compound  symmetry  system  theory  mean relative phonon linewidth at room temperature (BTE, r2SCAN+U) [%]  wave-like tunneling fraction of the lattice thermal conductivity at room temperature from the Boltzmann transport equation with r2SCAN+U [%]
copper palladium oxide (CuPd2O3)  No. 66  temperature: 300  Boltzmann equation in r²SCAN+U  0.47  0.58